Simulation summary

compound  symmetry  system  functional  result
Na2PtO3  Fddd  at 300 K  DFT (r2SCAN)  lattice thermal conductivity κ_L 11 W/m·K; isotopically pure lattice thermal conductivity 11 W/m·K; lattice contribution to the thermal conductivity with 100 nm grains 6.1 W/m·K; thermal diffusivity of the lattice 3.8 mm²/s; isochoric volumetric heat capacity 2.93 MJ/(m³ K); heat-capacity-weighted anharmonic phonon linewidth as a percentage of frequency 0.98
tetragonal Cs2CuMnCl6  P4/nmm  T = 300 K  r2SCAN+U+rVV10  lattice thermal conductivity κ_L 0.85 W/m·K; isotopically pure lattice thermal conductivity 0.86 W/m·K; lattice contribution to the thermal conductivity with 100 nm grains 0.75 W/m·K; thermal diffusivity of the lattice 0.55 mm²/s; isochoric volumetric heat capacity 1.56 MJ/(m³ K); heat-capacity-weighted anharmonic phonon linewidth as a percentage of frequency 6.5
tetragonal Mg14CoVO16  P4/mmm  T = 600 K  r2SCAN+U  lattice thermal conductivity κ_L 15 W/m·K; isotopically pure lattice thermal conductivity 15 W/m·K; lattice contribution to the thermal conductivity with 100 nm grains 8.6 W/m·K; thermal diffusivity of the lattice 3.6 mm²/s; isochoric volumetric heat capacity 4.08 MJ/(m³ K); heat-capacity-weighted anharmonic phonon linewidth as a percentage of frequency 2.1
SrMg2WN4  Pmn21  at 600 K  DFT (r2SCAN)  κ_ph ∥ a 6.1 W/m·K; lattice thermal conductivity along [010] 3.1 W/m·K; κ_L along c 4.1 W/m·K
tetragonal spinel cobalt manganite  -  T = 600 K  r2SCAN+U  κ_ph ∥ a 10 W/m·K; lattice thermal conductivity along [010] 10 W/m·K; κ_L along c 6.3 W/m·K
PdSe  P42/m  at 300 K  DFT (r2SCAN)  κ_ph ∥ a 10 W/m·K; lattice thermal conductivity along [010] 10 W/m·K; κ_L along c 7.5 W/m·K
Ca2Mn2O2SeS  Cm  at 300 K  DFT (r2SCAN)  lattice thermal conductivity κ_L 3.9 W/m·K; isotopically pure lattice thermal conductivity 3.9 W/m·K; lattice contribution to the thermal conductivity with 100 nm grains 2.6 W/m·K; thermal diffusivity of the lattice 2.0 mm²/s; isochoric volumetric heat capacity 1.94 MJ/(m³ K); heat-capacity-weighted anharmonic phonon linewidth as a percentage of frequency 1.8
rhombohedral MgAl10O16  R3m  T = 600 K  DFT (r2SCAN)  lattice thermal conductivity κ_L 11 W/m·K; isotopically pure lattice thermal conductivity 11 W/m·K; lattice contribution to the thermal conductivity with 100 nm grains 8.3 W/m·K; thermal diffusivity of the lattice 2.9 mm²/s; isochoric volumetric heat capacity 3.93 MJ/(m³ K); heat-capacity-weighted anharmonic phonon linewidth as a percentage of frequency 1.9